(111̄)-oriented GaAgSeS surface (space group Cc), Ag-terminated, with S beneath, from the bulk band edges / HSE06 / surface ionization energy 6.09 eV
(001)-oriented AgSr₃HBrF₃ surface (space group Pmmn) / r²SCAN / surface ionization energy 3.97 eV